First-principles data

Nb2CoIrPt8 in P-4m2, #115 by r2SCAN meta-GGA (remark: doubtful: the run may have ended in a false, metastable or unconverged electronic or spin state) → formation enthalpy -0.1 eV/atom